PBEsol predicts that rhombohedral Ce3 Np1 O8 (R-3m) has a volume of the conventional unit cell (hexagonal axes) of 468.0 Å³, a number of atoms in the cell of 36 and a volume per atom of 13.00 Å³.
PBEsol gives hexagonal As1 Ba1 Ni1 (P6$_3$/mmc) a unit cell volume of 138.1 Å³ and a number of atoms in the cell of 6.
r2SCAN predicts that MgMnPt2 (I4/mmm) has a unit cell volume of 121.1 Å³, a number of atoms in the cell of 8 and a volume per atom of 15.14 Å³.
r2SCAN predicts that cubic Pd4 Sb4 Zr3 (P-43m) has a unit cell volume of 252.9 Å³, a number of atoms in the cell of 11 and a volume per atom of 22.99 Å³.
r2SCAN gives tetragonal Mg1 P2 Sn1 (I-42d) a unit-cell volume (16 atoms) of 400.3 Å³.
vdW-DF-cx predicts that tetragonal La1 Ru1 Si1 (P4/nmm) has a cell volume V of 125.8 Å³, a number of formula units Z of 2 and a volume per atom of 20.97 Å³.
PET-MAD-S 1.6+D3(BJ) (machine-learned potential) gives trigonal S2 Se4 Sn3 (P3m1) a volume of the conventional unit cell of 224.6 Å³ and a number of atoms in the cell of 9.
r2SCAN+rVV10 gives tetragonal As8 Cd4 Ge3 Si1 (P-4) a unit cell volume of 393.6 Å³ and a number of atoms in the cell of 16.
PBE gives trigonal As2 In6 P3 Sb1 (P3m1) a unit-cell volume (12 atoms) of 348.9 Å³.
PBEsol predicts that AuCuSnBi (P3m1) has a cell volume V (Z = 1) of 87.00 Å³ and a volume per atom of 21.75 Å³.
r2SCAN gives orthorhombic Nb1 Ta1 W6 (Pmmm) a volume of the conventional unit cell of 130.6 Å³, a number of atoms in the cell of 8 and a volume per atom of 16.33 Å³.
r2SCAN gives monoclinic Mo2 O8 V1 W1 (P2/m) a unit cell volume of 128.1 Å³ and a number of atoms in the cell of 12.
MACE-MPA-0 (machine-learned potential) predicts that monoclinic Ca1 Mg3 Mo4 O16 (C2) has a volume of the conventional unit cell (Z = 2) of 571.6 Å³ and a volume per atom of 11.91 Å³.
r2SCAN+rVV10 gives monoclinic K1 Mg1 Na1 Se4 Sn1 (C2/c) a unit-cell volume of 1827 Å³ and a number of formula units Z of 8.
PET-OMat-S (machine-learned potential) predicts that hexagonal Bi2 Co1 Li6 (P-62m) has a conventional cell volume (9 atoms) of 175.7 Å³.
SG4 gives tetragonal Ag1 Zr4 (I4/mmm) a cell volume V (10 atoms) of 211.8 Å³.